Ag3SeF (space group R3, No. 146) by r²SCAN => Pugh's ductility index (B/G) 4.00, longitudinal sound velocity vL 2.94 km/s, shear-wave speed cs 1.27 km/s, average sound velocity 1.44 km/s, TD 157 K, κph,min 0.41 W/m·K
TaRbSCl4 (space group C2, No. 5) by r²SCAN+D3(BJ) => lowest zone-center optical phonon frequency (negative if imaginary) 51.74 cm-1
Sr2CaRhO6 (space group P21/c) by r²SCAN => Curie-Weiss temperature θCW -136 K
In2Au9Sr (space group R-3m, No. 166) by r²SCAN => ωp 4.44 eV, vF,rms 6.73 ×10⁵ m/s, figure of merit ρ0λ 18.4 ×10⁻¹⁶ Ω m², lowest Drude plasma frequency 4.14 eV, ωp,max 5.01 eV, ρ0λ along the best axis 15.5 ×10⁻¹⁶ Ω m²